First-principles data

## NaCu₂CmF₈ [#97]
r2SCAN+U results
theoretical bandgap: 2.3 eV